compound & symmetry & functional & result \\
\hline
La$_6$Rh$_4$Ag & Cmcm & r²SCAN & energy above hull 39 meV/atom; cohesive energy 5.02 eV/atom; states at Fermi level 0.56 per eV per atom; unenhanced Sommerfeld coefficient 14.5 mJ/(mol K²); density 7.32 g/cm³ \\
Ba2TiS2Te2 & I4/mmm & PBEsol+DMFT & electronic heat capacity coefficient γ 2.205 mJ/(mol K²) \\